DFT results

At the PBEsol + spin-orbit coupling level, Sc$_{3}$SnB [Pm$\bar{3}$m] shows a T$_{c}$ (μ* = 0.10) of 0.00 K and a T$_{c}$ (μ* = 0.16) of 0.00 K.